compound  symmetry  system  theory  remark  energy of substitution [eV]
titanium lead oxide Ti6Pb2O  No. 164  Bi_Pb, 1 out of 6  r2SCAN+SOC  -  0.17
Ti2Ru4PtAl3 intermetallic  No. 8  Ga_Al (next to 3 Al, 8 Ru and 3 Ti), 1 out of 9  SevenNet-l3i5 (machine-learned potential)  -  0.65
α-bismuth iron oxide  -  Y_Bi, 1 out of 8  DFT-r2SCAN  -  -6.26
zircon-type ZrSiO4  -  C_Si, 1 out of 6  DFT-HSE06  doubtful: it includes the strain energy of another functional's geometry  6.06
H2P2ZrO6  -  F_O in a sheet, 1 out of 18  DFT-HSE06  -  2.56
Cd2Zn3SSe4  No. 5  Li_Zn (next to 1 S and 3 Se), 1 out of 9  DFT-PBEsol  -  0.23
Ga2PAs  P1  Ge substituting for Ga (site 3 of 4), under +2% of biaxial strain in the (010) plane ({110} on the underlying cubic axes), 1 in 16  DFT-HSE06  doubtful: it includes the strain energy of another functional's geometry  2.03
Sc6InGa intermetallic  No. 123  Li_Ga, 1 out of 4  DFT-PBEsol  -  2.23
beta1-Cu3Al  Fm-3m  Au substituting for Al, 1 in 8  PET-OMat-S (machine-learned potential)  -  0.86
titanium selenide Ti5Se4  No. 87  Ru_Ti (7-fold site), 1 out of 15  DFT-HSE06  doubtful: it includes the strain energy of another functional's geometry  1.16
Sr3Al3Ge2SbO14  P321  Ag substituting for Sr, 1 in 6  DFT-HSE06  doubtful: it includes the strain energy of another functional's geometry  8.49
ScCu5Ga7 intermetallic  No. 8  Zn_Ga (next to 4 Cu, 9 Ga and 1 Sc), 1 out of 14  r2SCAN+SOC  doubtful: it includes the strain energy of another functional's geometry  -0.09